DFT results

* 2H-tungsten diselenide (space group P63/mmc): LDA cell volume 117.7 Å³, number of formula units Z 2